r2SCAN meta-GGA run on Dy2Te4O11 (C2/c, no. 15) (remark: 4f levels left out) finished: theoretical VBM–CBM gap = 3.8 eV
r2SCAN meta-GGA run on strontium calcium fluoride (SrCaF4) (I4_1/amd, no. 141) finished: total (electronic + ionic) dielectric constant = 7
r²SCAN+rVV10 with HSE06 band edges run on Sb8Se3S9 (P-1, no. 2), selenium interstitial (remark: further charges may be stable) finished: transition level (4+/2+) above Ev = 0.40 eV, transition level (4+/2+) below Ec = 1.28 eV
r2SCAN meta-GGA run on BaAu2GeS4 (I222) finished: G = 11 GPa, Young modulus = 30 GPa
HSE06 hybrid DFT run on w-AlN, carbon–hafnium complex (C_N–Hf_Al) finished: transition level (3+/+) above Ev = 0.03 eV, transition level (3+/+) below Ec = 5.57 eV, donor level (+/0) above Ev = 1.04 eV, donor level (+/0) below Ec = 4.55 eV, acceptor level (0/−) above Ev = 5.59 eV, acceptor level (0/−) below Ec = 0.01 eV
DFT-LDA run on Sc2Al2GeO8 (C2/m) finished: directionally averaged hole effective mass (harmonic mean) = 1.681 mₑ
r²SCAN+rVV10 run on Ba3BiTe (P21/m) finished: K0 = 22 GPa
r2SCAN meta-GGA run on barium strontium aluminum germanide (Ba4SrAl5Ge) (P-6m2, no. 187) finished: absolute value of the nuclear quadrupole coupling constant of germanium = 8.29 MHz, highest NQR transition frequency for Ge = 1.38 MHz